PET-MAD-S 1.6 (machine-learned potential) run on Sc2AlN3 (space group P21/m) finished: unit-cell volume (12 atoms) = 123.5 Å³